DFT results

Dy2Te4SO14 (P-1, No. 2) by r²SCAN → hole effective mass at 17 degrees from the crystallographic a direction 4.4 mₑ, effective hole mass along a direction 24 degrees from the crystallographic b axis 7.3 mₑ, effective mass of holes at 20° to the ab-plane normal 12 mₑ
Zn2Pt2MgLa (P-3m1, No. 164) by r²SCAN → electronic DOS at the Fermi energy 0.30 per eV per atom